Simulation summary

According to r2SCAN+rVV10, a GaIn7P8(110) slab (space group F-43m, No. 216) (top layer P, then In4P2, from the bulk band edges) has an E_vac − E_VBM of 5.37 eV.
At the r2SCAN level, CeHf3O8 (space group P-1) shows a magnetic moment of 0.00 μB per atom.
According to vdW-DF3-opt1, YScAu2Cd2 (space group P4/mmm) (+1.5% biaxial strain in the (110) plane) has a density of states within about 0.2 eV of the Fermi energy of 0.500 states/eV per atom.
According to r2SCAN, Ga8Zn3Y3 (space group Immm, No. 71) has a ħω_p of 4.23 eV, a v_F,rms of 6.28 ×10⁵ m/s, a ρλ of 18.9 ×10⁻¹⁶ Ω m², a min. plasma freq. of 3.93 eV, a ħω_p (max) of 4.56 eV and a ρλ product along the best axis of 16.3 ×10⁻¹⁶ Ω m².
According to r2SCAN with spin–orbit coupling, Ni2ScSi3 (space group I4/mmm, No. 139) has a spin magnetization of 0.05 T.
According to r2SCAN, barium carbonate (space group Pmmn, No. 59) has a formation enthalpy of -2.40 eV per atom. In experiments on BaCO3 (witherite, Pnma), the formation enthalpy is -1213 kJ/mol (298 K).
According to r2SCAN+rVV10, C16H24N6O8 (space group P-1, No. 2) has an a-axis electron effective mass of 3.3 m₀.
According to r2SCAN+rVV10, SrSbAs (space group P21/m) has a ħω_p of 0.77 eV, a v_F,rms of 6.04 ×10⁵ m/s, a ρλ of 552 ×10⁻¹⁶ Ω m², a min. plasma freq. of 0.27 eV, a ħω_p (max) of 1.16 eV and a ρλ product along the best axis of 265 ×10⁻¹⁶ Ω m².
At the r2SCAN shifted to the HSE06 gap level, Ca8N4Se (space group F-43m) shows a direct-transition absorption coefficient α(589 nm) of 33 per μm and a limiting efficiency of a 0.5-micrometre-thick solar cell based on the direct absorption spectrum of 32.6 %.
According to PBEsol, CrTiSb (space group Pnma, No. 62) has a volume of 16.9 Å3/atom.
At the r2SCAN+rVV10 level, C18H32Cl2N2O4 (space group P-1, No. 2) shows a Pugh ratio (K/G) of 2.56, a longitudinal sound velocity of 3.79 km/s, a transverse sound velocity of 1.92 km/s, an average sound velocity of 2.16 km/s, a T_Debye of 315 K and a κ_L,min of 1.0 W/m-K.
At the r2SCAN+rVV10 level, AmCs2O2Cl4 (space group C2/m, No. 12) shows a conduction-band density-of-states effective mass of 13 m₀, a conduction band effective density of states N_c at 300 K of 1.2e+21 cm^-3, an energy separation to the next conduction band of the same spin of 0.78 eV, a ΔE from CBM to opposite-spin CBM of 0.89 eV, a valence-band hole effective mass of 2.7 m₀ and an effective hole mass for density of states calculations of 1.8 m₀.
According to r2SCAN, a 4H-silicon carbide(11-20) slab has an E_vac − E_VBM of 5.60 eV. In experiments on SiC (cubic, F-43m), the surface ionisation energy is 7 eV (photoemission threshold).
At the r2SCAN+rVV10 with HSE06 band edges level, a trigonal SrZn2As2(0001)/cubic boron nitride (110) stack shows a valence band offset E_v(SrZn2As2) − E_v(BN) of 3.43 eV and a conduction band offset E_c(SrZn2As2) − E_c(BN) of -1.27 eV.
At the r2SCAN level, HgMg2F6 (space group P-31m, No. 162) shows a largest eigenvalue of κ_lat (r2SCAN, phonon BTE, T = 300 K) of 4.86 W/m-K.
At the PBEsol level, Al2Li6Si (space group P-3m1, No. 164) shows a formation enthalpy of -0.21 eV per atom.